Computed values

ZrRuRh2B (space group P4/mmm) by DFT-r2SCAN → cell volume 69.18 Å³, number of atoms in the cell 5
FrAsSe3 (space group P21) by PET-MAD-S 1.6 (machine-learned potential) → cell volume (Z = 2) 357.8 Å³
La4Bi2N2S (space group C2/m) by r²SCAN+rVV10 → cell volume 498.4 Å³, number of formula units Z 2, volume per atom 27.69 Å³
BaYGe2 (space group C2/m) by DFT-r2SCAN → cell volume (Z = 4) 451.5 Å³
D023 hafnium trialuminide by HSE06+D3 → cell volume (Z = 4) 259.5 Å³
KDy(SO4)2 (space group P-3m1) by DFT-r2SCAN → cell volume 193.2 Å³, number of atoms in the cell 12
PdAuTe4 (space group P-3m1) by DFT-r2SCAN → cell volume 152.5 Å³, number of formula units Z 1, volume per atom 25.41 Å³
ordered ThHf0.5Zr1.5Se3S3 (space group P-1) by r²SCAN+rVV10 → cell volume (36 atoms) 851.0 Å³
barium oxide (space group P4/nmm) by r²SCANh → cell volume (Z = 2) 81.44 Å³
Sr4ThCO4 (space group I4/mmm) by r²SCAN+rVV10 → cell volume 350.2 Å³, number of atoms in the cell 20
cesium arsenide (space group P6_3cm) by DFT-PBE → cell volume 1211 Å³, number of formula units Z 6
CGe2Si5 (space group I-42m) by GFN1-xTB (tight binding) → cell volume 306.4 Å³, number of atoms in the cell 16
Fe3Co3S8 (space group R-3m) by SevenNet-0 (machine-learned potential) → cell volume (hexagonal axes, 42 atoms) 622.1 Å³
Sr2Mg2Rh (space group P4/nmm) by DFT-r2SCAN → cell volume (Z = 2) 348.2 Å³, volume per atom 34.82 Å³
ZrTiSi2 (space group Pmmn) by DFT-PBEsol → cell volume 129.5 Å³, number of formula units Z 2
Pd2InHf (space group P4/mmm) by DFT-r2SCAN → cell volume (4 atoms) 72.42 Å³
Al7P6Sb (space group R3m) by DFT-HSE06 → cell volume (hexagonal axes) 908.5 Å³, number of formula units Z 3
Ba3InSn8 (space group P3m1) by DFT-r2SCAN → cell volume 382.6 Å³, number of formula units Z 1
BeMg3SeS3 (space group Cm) by DFT-r2SCAN → cell volume (Z = 2) 341.3 Å³
YCu (space group I4_1/amd) by DFT-r2SCAN → cell volume 346.9 Å³, number of formula units Z 8, volume per atom 21.68 Å³
MgZrIrIn (space group F-43m) by DFT-r2SCAN → cell volume 287.1 Å³, number of formula units Z 4
HfSnO4 (space group P-42_1m) by SevenNet-l3i5 (machine-learned potential) → cell volume (Z = 2) 152.3 Å³, volume per atom 12.69 Å³
LuZnGaO4 (space group R3m) by DFT-r2SCAN → cell volume (hexagonal axes, Z = 3) 250.9 Å³
Na3InCl6 (space group R3) by DFT-r2SCAN → cell volume (hexagonal axes) 748.3 Å³, number of formula units Z 3
PbCaZrNbO6 (space group F-43m) by DFT-PBE → cell volume (Z = 4) 553.6 Å³, volume per atom 13.84 Å³
CaY2Au3 (space group P4/mmm) by MS-B86bl → cell volume (Z = 1) 141.4 Å³
ZnAlBO4 (space group Pnma) by DFT-HSE06 → cell volume (Z = 4) 246.1 Å³
thortveitite-type manganese pyrovanadate by PBE+U → cell volume (Z = 2) 295.2 Å³
PbSO (space group P2_12_12) by DFT-PBEsol → cell volume 248.2 Å³, number of atoms in the cell 12, volume per atom 20.68 Å³
HfTa2Si6 (space group C222) by DFT-r2SCAN → cell volume 267.7 Å³, number of atoms in the cell 18, volume per atom 14.87 Å³
YNi2P2 (space group I4/mmm) by DFT-PBEsol → cell volume 136.4 Å³, number of atoms in the cell 10, volume per atom 13.64 Å³
zeta-V2O5 (space group C2/m) by r²SCAN+U → cell volume (Z = 6) 523.7 Å³